Crystal; Space group; System; Method; Remark; VBM depth below vacuum [eV]
FeCrO3; R-3; (0001) slab, Fe-terminated, with 3 O beneath, from the bulk band edges; DFT-HSE06; -; 5.7
CsZnAs; C2/m; (0 1 0) slab, 6.3 Å film; DFT-HSE06; -; 3.9
NaCu2(SeO4)2(OH)2; C2/m; (2 0 -1) slab, O-terminated, with O, Se and H beneath, from the bulk band edges; DFT-r2SCAN; -; 8.5
LaCoN3; P-1; (1 0 0) slab, 12.1 Å film; DFT-PBEsol; -; 2.9
ordered Cd0.125Zn0.875Se; F-43m; (2 1 0) slab, terminated by Se (out of 3 Se), with Se beneath, from the bulk band edges; DFT-r2SCAN; -; 6.4
fergusonite LaNbO4; -; (0 1 0) slab; r2SCAN+rVV10; -; 7.2
YAlO3; Cmcm; (110) surface, ending in AlO over Y2AlO3, from the bulk band edges; DFT-r2SCAN; -; 5.9
KYO2; P63/mmc; (11-20) slab, 3.4 Å film; DFT-r2SCAN; -; 4.0
Tb2Si2O7; P-1; (0 1 -1) slab, terminated by 3 O, with O beneath, from the bulk band edges; DFT-HSE06; 4f levels left out; 8.4
La2Te4O11; C2/c; (2 0 1) slab, O-terminated, with Te beneath, from the bulk band edges; DFT-r2SCAN; -; 6.3
Bi2NiTiO6; R3; (11-20) surface, ending in half a plane of O over O, from the bulk band edges; DFT-HSE06; -; 6.4
Y4Ga2O; I4/mmm; (1 0 0) slab, 4.5 Å film; DFT-r2SCAN; -; 2.7
LaAuSe2; Pbcm; (1 1 0) slab, terminated by 2 Se, with LaSe beneath, from the bulk band edges; r2SCAN+rVV10; -; 5.3
La2MoO5; I4/m; (1 0 1) slab, O-terminated, with LaO beneath, from the bulk band edges; DFT-HSE06; -; 4.8
SrMg2O3; Immm; (0 0 1) slab, SrO-terminated, with Mg beneath, from the bulk band edges; DFT-r2SCAN; -; 4.1
GaSiS; R-3m; (0001) slab; r2SCAN+D4; -; 5.6